Simulation summary

When Ti in P6₃/mmc is calculated with r2SCAN meta-GGA, the ΔH_f is 0.06 eV atom⁻¹.

When tetragonal rutile SnO₂ is calculated with r2SCAN meta-GGA, the temperature coefficient of the band gap at 300 K is -0.54 meV/K, the zero-point renormalisation (ZPR) of E_g is -379 meV, the total bandgap shift (zero-point + thermal) at 300 K is -458 meV, the change in band gap from 0 to 300 K is -79 meV and the average high-frequency dielectric constant ε_∞ is 4.10. Measurements on it find an electronic permittivity of 4 (rutile).

We ran r2SCAN+rVV10 on Al₀.₇₃Zr₀.₂₇O₁.₆₄ glass (remark: a learned potential made the glass; this method failed its lab check; its conductivities tend to be low) and found that its Allen–Feldman thermal conductivity κ_AF at T = 600 K is 1.54 W/(m K).

We ran r2SCAN+rVV10 on CaSb₂ in P2₁/m and found that its volume-normalized absorption cross section of a small nanosphere in water (400–700 nm) is 14 μm²/μm³ and its volume-normalized absorption cross section of a small nanosphere in water (700–1350 nm) is 3.4 μm²/μm³.

When CrC3N3H6S6 in R-3 is calculated with r2SCAN+rVV10, the n-type DOS effective mass is 4.0 mₑ, the effective density of states in the conduction band at 300 K is 2e+20 per cm³, the energy of the next same-spin conduction band above the lowest conduction band is 0.00 eV, the ΔE from CBM to opposite-spin CBM is 0.50 eV, the m_h is 3.6 mₑ and the hole DOS mass m_dh is 3.6 mₑ.

We ran r2SCAN meta-GGA on paramontroseite VO₂ (+2.4% equibiaxial strain in (010), other strain components zero) (remark: without LO-TO splitting) and found that its top zone-centre optical mode is 594 1/cm. When unstrained VO2 (low-temperature phase, P21/c) is measured, the highest zone-centre phonon is 710 cm⁻¹ (infrared-active, E perpendicular to a_m, infrared spectroscopy).

We ran r2SCAN and HSE06 on EuB₄O₇ in Pmn2₁ and found that its frequency of the highest polar LO mode is 1342 1/cm.

We ran r2SCAN+U on MnHf(AsO₄)₂ in I4̄m2 and found that its hole eff. mass (ab plane) is 6.2 mₑ and its c-axis hole mass m_h,c is 15 mₑ.